DFT results

Formula & Symmetry & Method & Computed band gap [eV] \\
\hline
Sr2Bi2O2Te3 & C2/m & HISS+SOC & 0.9 \\